CsUPo2 in P6_3/mmc by r2SCAN+rVV10 shifted to the HSE06 gap => long-wavelength limit of the optical refractive index n∞ 2.64, ε∞ 6.98, refractive index at 589 nm 2.38, long-wavelength Δn 0.279, optical birefringence at 589 nm 0.146, direct absorption onset at α = 1 μm⁻¹ 1.24 eV
Hf3ZrO8 in P-1 by r2SCAN shifted to the HSE06 gap => long-wavelength limit of the optical refractive index n∞ 2.08, ε∞ 4.32, refractive index at 589 nm 2.11, long-wavelength Δn 0.072, optical birefringence at 589 nm 0.078, Abbe number Vd 46
PbCdS2 in R-3m by r2SCAN shifted to the HSE06 gap => long-wavelength limit of the optical refractive index n∞ 3.18, ε∞ 10.1, refractive index at 589 nm 3.71, long-wavelength Δn 0.128, optical birefringence at 589 nm 0.209, direct absorption onset at α = 1 μm⁻¹ 2.04 eV
Rb3LaY2S6 in C2/m by r2SCAN+rVV10 shifted to the HSE06 gap => long-wavelength limit of the optical refractive index n∞ 2.13, ε∞ 4.53, refractive index at 589 nm 2.22, long-wavelength Δn 0.087, optical birefringence at 589 nm 0.108, Abbe number Vd 16
ScRhZn4 in F-43m by r2SCAN shifted to the HSE06 gap => long-wavelength limit of the optical refractive index n∞ 5.02, ε∞ 25.2, refractive index at 589 nm 5.98, direct absorption onset at α = 1 μm⁻¹ 0.91 eV, theoretical absorption threshold measured from the band-gap energy 0.36 eV, direct absorption onset at α = 10 μm⁻¹ 1.23 eV
RbSrHgBi in F-43m by r2SCAN+rVV10 shifted to the HSE06 gap => long-wavelength limit of the optical refractive index n∞ 4.03, ε∞ 16.2, refractive index at 589 nm 3.59, direct absorption onset at α = 1 μm⁻¹ 1.28 eV, theoretical absorption threshold measured from the band-gap energy 0.11 eV, direct absorption onset at α = 10 μm⁻¹ 1.34 eV
RbMnBr4 in C2/c by r2SCAN+U+rVV10 shifted to the HSE06 gap => long-wavelength limit of the optical refractive index n∞ 2.54, ε∞ 6.47, refractive index at 589 nm 1.82, long-wavelength Δn 0.407, optical birefringence at 589 nm 0.182, direct absorption onset at α = 1 μm⁻¹ 1.04 eV
Rb2SnW3O12 in C2 by r2SCAN shifted to the HSE06 gap => long-wavelength limit of the optical refractive index n∞ 1.98, ε∞ 3.94, refractive index at 589 nm 2.04, long-wavelength Δn 0.069, optical birefringence at 589 nm 0.077, Abbe number Vd 25
PbIn2PaCl8 in P2/m by r2SCAN+rVV10 shifted to the HSE06 gap => long-wavelength limit of the optical refractive index n∞ 1.87, ε∞ 3.49, refractive index at 589 nm 1.91, long-wavelength Δn 0.113, optical birefringence at 589 nm 0.125, Abbe number Vd 29
bismuthinite (Bi2S3) in Pnma by r2SCAN shifted to the HSE06 gap+SOC => long-wavelength limit of the optical refractive index n∞ 3.62, ε∞ 13.1, refractive index at 589 nm 4.67, long-wavelength Δn 0.369, optical birefringence at 589 nm 0.973, direct absorption onset at α = 1 μm⁻¹ 1.55 eV; vs observed: electronic permittivity 10.9 (orthorhombic)
TmAgTe2 in P-3m1 by r2SCAN+rVV10 shifted to the HSE06 gap => long-wavelength limit of the optical refractive index n∞ 3.23, ε∞ 10.4, refractive index at 589 nm 4.31, long-wavelength Δn 0.038, optical birefringence at 589 nm 0.498, direct absorption onset at α = 1 μm⁻¹ 1.89 eV
Fr2MnCl4 in I4/mmm by r2SCAN+U+rVV10 shifted to the HSE06 gap => long-wavelength limit of the optical refractive index n∞ 1.73, ε∞ 2.99, refractive index at 589 nm 1.75, long-wavelength Δn 0.000, optical birefringence at 589 nm 0.001, Abbe number Vd 42
BiICl2 in C2/m by r2SCAN+rVV10 shifted to the HSE06 gap => long-wavelength limit of the optical refractive index n∞ 2.25, ε∞ 5.08, refractive index at 589 nm 2.40, long-wavelength Δn 0.264, optical birefringence at 589 nm 0.351, Abbe number Vd 11
Ti2Ni2AlSb in I-42d by r2SCAN shifted to the HSE06 gap => long-wavelength limit of the optical refractive index n∞ 4.66, ε∞ 21.7, refractive index at 589 nm 4.56, long-wavelength Δn 0.019, optical birefringence at 589 nm 0.736, direct absorption onset at α = 1 μm⁻¹ 0.96 eV
Mn2GaCr3Se8 in R-3m by r2SCAN shifted to the HSE06 gap => long-wavelength limit of the optical refractive index n∞ 3.04, ε∞ 9.23, refractive index at 589 nm 3.82, long-wavelength Δn 0.043, optical birefringence at 589 nm 0.152, direct absorption onset at α = 1 μm⁻¹ 1.16 eV
HfTiGe2O8 in I-4m2 by r2SCAN shifted to the HSE06 gap => long-wavelength limit of the optical refractive index n∞ 2.07, ε∞ 4.28, refractive index at 589 nm 2.12, long-wavelength Δn 0.080, optical birefringence at 589 nm 0.082, Abbe number Vd 28
Y3CmV4O16 in C222 by r2SCAN shifted to the HSE06 gap => long-wavelength limit of the optical refractive index n∞ 2.01, ε∞ 4.05, refractive index at 589 nm 2.06, long-wavelength Δn 0.154, optical birefringence at 589 nm 0.166, Abbe number Vd 31
CsAt in Pm-3m by r2SCAN shifted to the HSE06 gap+SOC => long-wavelength limit of the optical refractive index n∞ 1.96, ε∞ 3.85, refractive index at 589 nm 2.05, Abbe number Vd 14, direct absorption onset at α = 1 μm⁻¹ 3.19 eV, theoretical absorption threshold measured from the band-gap energy 0.04 eV
YAgP2Se6 in P-31c by r2SCAN+rVV10 shifted to the HSE06 gap => long-wavelength limit of the optical refractive index n∞ 2.65, ε∞ 7.02, refractive index at 589 nm 2.90, long-wavelength Δn 0.279, optical birefringence at 589 nm 0.359, direct absorption onset at α = 1 μm⁻¹ 2.59 eV
NaTl2CeI6 in R3 by r2SCAN+U shifted to the HSE06 gap => long-wavelength limit of the optical refractive index n∞ 1.90, ε∞ 3.62, refractive index at 589 nm 1.95, long-wavelength Δn 0.025, optical birefringence at 589 nm 0.028, Abbe number Vd 26
CsAu3S2 in P-3m1 by r2SCAN shifted to the HSE06 gap+SOC => long-wavelength limit of the optical refractive index n∞ 2.46, ε∞ 6.06, refractive index at 589 nm 2.70, long-wavelength Δn 0.256, optical birefringence at 589 nm 0.393, direct absorption onset at α = 1 μm⁻¹ 2.46 eV
C4H8AgN3S in P2_1/m by r2SCAN+rVV10 shifted to the HSE06 gap => long-wavelength limit of the optical refractive index n∞ 1.79, ε∞ 3.19, refractive index at 589 nm 1.83, long-wavelength Δn 0.199, optical birefringence at 589 nm 0.212, Abbe number Vd 26
KNa2LiH4 in Cmcm by r2SCAN shifted to the HSE06 gap => long-wavelength limit of the optical refractive index n∞ 1.64, ε∞ 2.69, refractive index at 589 nm 1.69, long-wavelength Δn 0.003, optical birefringence at 589 nm 0.004, Abbe number Vd 20
FrBH4 in F-43m by r2SCAN shifted to the HSE06 gap => long-wavelength limit of the optical refractive index n∞ 1.55, ε∞ 2.39, refractive index at 589 nm 1.56, Abbe number Vd 50, direct absorption onset at α = 1 μm⁻¹ 6.88 eV, theoretical absorption threshold measured from the band-gap energy 0.09 eV
MgMnO(AsO4) in P2_12_12_1 by r2SCAN+U shifted to the HSE06 gap => long-wavelength limit of the optical refractive index n∞ 1.82, ε∞ 3.30, refractive index at 589 nm 1.87, long-wavelength Δn 0.143, optical birefringence at 589 nm 0.169, Abbe number Vd 19
Cu3(PO4)2·H2O in C2/c by r2SCAN shifted to the HSE06 gap => long-wavelength limit of the optical refractive index n∞ 1.79, ε∞ 3.19, refractive index at 589 nm 1.83, long-wavelength Δn 0.114, optical birefringence at 589 nm 0.133, Abbe number Vd 23
FrRb4Au5 in P4/mmm by r2SCAN shifted to the HSE06 gap+SOC => long-wavelength limit of the optical refractive index n∞ 2.57, ε∞ 6.59, refractive index at 589 nm 3.22, long-wavelength Δn 0.039, optical birefringence at 589 nm 0.006, direct absorption onset at α = 1 μm⁻¹ 1.53 eV
C12H11Cl2N3Zn in P-1 by r2SCAN+rVV10 shifted to the HSE06 gap => long-wavelength limit of the optical refractive index n∞ 2.10, ε∞ 4.39, long-wavelength Δn 1.054, optical birefringence at 589 nm 3.243, direct absorption onset at α = 1 μm⁻¹ 2.11 eV
CsPaOSe2 in P2_1/m by r2SCAN+rVV10 shifted to the HSE06 gap => long-wavelength limit of the optical refractive index n∞ 2.17, ε∞ 4.70, refractive index at 589 nm 2.31, long-wavelength Δn 0.286, optical birefringence at 589 nm 0.393, Abbe number Vd 10
CsMoO(P2O7) in P2_1/c by r2SCAN+U shifted to the HSE06 gap => long-wavelength limit of the optical refractive index n∞ 1.75, ε∞ 3.05, refractive index at 589 nm 1.78, long-wavelength Δn 0.072, optical birefringence at 589 nm 0.081, Abbe number Vd 29
Ba4GdSbO8 in Cmmm by r2SCAN shifted to the HSE06 gap => long-wavelength limit of the optical refractive index n∞ 1.92, ε∞ 3.68, refractive index at 589 nm 1.95, long-wavelength Δn 0.039, optical birefringence at 589 nm 0.041, Abbe number Vd 41
NaCoFeF6 in P-31c by r2SCAN+U shifted to the HSE06 gap => long-wavelength limit of the optical refractive index n∞ 1.50, ε∞ 2.24, refractive index at 589 nm 1.52, long-wavelength Δn 0.049, optical birefringence at 589 nm 0.055, Abbe number Vd 33